DFT (r2SCAN) run on orthorhombic CoAsP in Pmn2₁, orthorhombic finished: calculated band gap = 0.0 eV
r2SCAN with hybrid band edges run on amorphous Ta0.7Si0.3O1.71N0.43 on 4H-SiC (remark: a learned potential made the glass; this method failed a lab check: barrier for electrons) finished: electron barrier = 0.168 eV
hybrid DFT (HSE06) run on cubic Sc₂O₃, Mg–Mg complex (Mg_Sc–Mg_Sc) (remark: the host may rearrange around Mg_Sc–Mg_Sc(+2); the host may rearrange around Mg_Sc(+1)) finished: binding energy (positive if they attract) (Fermi level at the host's own trapped hole's level) = 0.89 eV
DFT (r2SCAN) run on tetragonal HfTa₂Al₂ in P4/mbm, tetragonal finished: reflectance (450 nm) = 46 %, reflectance (550 nm) = 44 %, reflectance (633 nm) = 43 %, reflectance (650 nm) = 43 %
DFT (r2SCAN) run on tetragonal Sr₂Pt₃Ga₄Al in P4̄m2, tetragonal finished: states at the Fermi level = 0.46 per eV per atom
DFT (r2SCAN) run on triclinic Sr₂CuF₈ in P1̄, triclinic finished: magnetisation = 0.078 T
DFT (LDA) run on monoclinic ordered Si₀.₇₅Ge₀.₂₅C in Cm, monoclinic, ordering with Cm symmetry, 33% of pairs unlike (remark: doubtful: it includes the strain energy of another functional's geometry) finished: formation energy = -0.1 eV per atom
r2SCAN+U run on CoAm2O4 in P-1 finished: formation energy = -2.6 eV per atom
DFT (r2SCAN) run on tetragonal Sr₅Co₂N₄ in P4/ncc, tetragonal, (1 1 0) face, outermost layer a half-occupied layer of Sr, subsurface CoN₂ finished: filled surface states above valence top = 0.13 eV, tensile surface stress averaged over directions = 0.2 N/m
DFT (PBEsol) run on NaCuHgSnTe4 in I-4 finished: calculated band gap = 0.0 eV
DFT (r2SCAN) run on tetragonal CrPt₆Sn in P4/mmm, tetragonal finished: resistivity times mean free path along worst axis = 11.5 ×10⁻¹⁶ Ω m², spin polarisation of current = 18 %
r2SCAN+U+rVV10 run on monoclinic MoC₃OS₂Cl₇ in Pc, monoclinic finished: quadrupole coupling size (O) = 0.925 MHz, highest NQR line (O) = 0.268 MHz
DFT (r2SCAN) run on orthorhombic SrAlH₅ in Pbcm, orthorhombic finished: rms displacement at 298 K (Sr, a) = 0.110 Å, rms displacement at 298 K (Sr, b) = 0.098 Å, rms displacement at 298 K (Sr, c) = 0.106 Å, rms displacement at 298 K (Al, a) = 0.101 Å, rms displacement at 298 K (Al, b) = 0.083 Å, rms displacement at 298 K (Al, c) = 0.093 Å
DFT (r2SCAN) run on ScPt5As in P4/mmm finished: volume = 16 Å³ per atom
r2SCAN+rVV10 run on Pb2USe4 in Pbam finished: sizes of spin moments (with spin-orbit coupling, U) = 1.88 μB, net spin moment (with spin-orbit coupling) = 1.90 μB per formula unit
r2SCAN+rVV10 run on monoclinic Rb₃SnSb₃ in Cm, monoclinic finished: nearest neighbours (Sb–Sb) = 2.88 Å, nearest neighbours (Sn–Sb) = 2.88 Å, nearest neighbours (Rb–Sn) = 3.68 Å, nearest neighbours (Rb–Sb) = 3.71 Å